Within DFT (r2SCAN), orthorhombic hafnium gold silicide (HfAuSi) (Cmcm, orthorhombic) is found to have an optical absorption per unit volume of a small spherical particle in water between 400 and 700 nm of 11 μm²/μm³ and an optical absorption per unit volume of a small spherical particle in water between 700 and 1350 nm of 5.3 μm²/μm³.
Within DFT (r2SCAN), orthorhombic MgAg₃Sn intermetallic (Cmcm, orthorhombic) is found to have an optical absorption per unit volume of a small spherical particle in water between 400 and 700 nm of 15 μm²/μm³ and an optical absorption per unit volume of a small spherical particle in water between 700 and 1350 nm of 3.9 μm²/μm³.
orthorhombic ScZnInGa intermetallic (Pmmm, orthorhombic) was studied in DFT (r2SCAN), where its optical absorption per unit volume of a small spherical particle in water between 400 and 700 nm equals 12 μm²/μm³ and its optical absorption per unit volume of a small spherical particle in water between 700 and 1350 nm equals 3.5 μm²/μm³.
Within DFT (r2SCAN), filled beta-Mn-type CMo₃Re₂ is found to have an optical absorption per unit volume of a small spherical particle in water between 400 and 700 nm of 9.8 μm²/μm³ and an optical absorption per unit volume of a small spherical particle in water between 700 and 1350 nm of 3.0 μm²/μm³.
Within DFT (r2SCAN), NiIr (P-6m2) is found to have an optical absorption per unit volume of a small spherical particle in water between 400 and 700 nm of 9.7 μm²/μm³ and an optical absorption per unit volume of a small spherical particle in water between 700 and 1350 nm of 3.0 μm²/μm³.
Ca2CuZn4Ga3 (P-4m2) was studied in DFT (r2SCAN), where its optical absorption per unit volume of a small spherical particle in water between 400 and 700 nm equals 21 μm²/μm³ and its optical absorption per unit volume of a small spherical particle in water between 700 and 1350 nm equals 5.0 μm²/μm³.
BaPdZn2Ga (P4/mmm) was studied in DFT (r2SCAN), where its optical absorption per unit volume of a small spherical particle in water between 400 and 700 nm equals 15 μm²/μm³ and its optical absorption per unit volume of a small spherical particle in water between 700 and 1350 nm equals 5.2 μm²/μm³.
Hf3CoNi2 (P4/mmm) was studied in DFT (r2SCAN), where its optical absorption per unit volume of a small spherical particle in water between 400 and 700 nm equals 16 μm²/μm³ and its optical absorption per unit volume of a small spherical particle in water between 700 and 1350 nm equals 8.4 μm²/μm³.
Within DFT (r2SCAN), hexagonal CaLa₂Ga₆ intermetallic (P6/mmm, hexagonal) is found to have an optical absorption per unit volume of a small spherical particle in water between 400 and 700 nm of 14 μm²/μm³ and an optical absorption per unit volume of a small spherical particle in water between 700 and 1350 nm of 6.9 μm²/μm³.
orthorhombic Cr₂Co₃Ni₃ intermetallic (Pmmm, orthorhombic) was studied in DFT (r2SCAN), where its optical absorption per unit volume of a small spherical particle in water between 400 and 700 nm equals 8.8 μm²/μm³ and its optical absorption per unit volume of a small spherical particle in water between 700 and 1350 nm equals 3.0 μm²/μm³.
Within r2SCAN+rVV10, rhombohedral indium hafnium selenide (InHfSe₂) (R3m, rhombohedral) is found to have an optical absorption per unit volume of a small spherical particle in water between 400 and 700 nm of 14 μm²/μm³ and an optical absorption per unit volume of a small spherical particle in water between 700 and 1350 nm of 13 μm²/μm³.
TaRu3 (I4/mmm) was studied in DFT (r2SCAN), where its optical absorption per unit volume of a small spherical particle in water between 400 and 700 nm equals 8.7 μm²/μm³ and its optical absorption per unit volume of a small spherical particle in water between 700 and 1350 nm equals 3.1 μm²/μm³.